Simulation summary

Crystal, Symmetry, Method, Result
B1 Mg1 Ni2 Rh1, #123, r²SCAN, abs(CQ) for B 0.090 MHz; maximum boron nuclear quadrupole resonance (NQR) frequency 0.045 MHz
N1 O5 Sc5, #12, r²SCAN, average Sc Bader charge 1.86 e; average O Bader charge -1.46 e; average N Bader charge -1.99 e